- K2S2 in P-62m: r2SCAN and r2SCAN+rVV10 (remark: signs depend on the cell's orientation) r11 (ionic) -0.07 pm/V
- Si2Se in Ama2: HSE minimum vertical separation between the two lowest conduction bands near the CBM (HSE06, up to 5 eV) 0.92 eV